crystal; symmetry; method; result
In₄As₃Sb; Cm; PET-OMAD-S+D3(BJ) (machine-learned potential); "cell volume V 460.7 Å³; number of formula units Z 2"
Sr₂HfZrO₆; P4/mmm; MACE-MPA-0 (machine-learned potential); cell volume V (10 atoms) 144.9 Å³
PdAuSn₈; C222; LDA; cell volume V (20 atoms) 470.4 Å³
RbNa₂(CO₃)₂; C2/m; r2SCAN; cell volume V (22 atoms) 324.5 Å³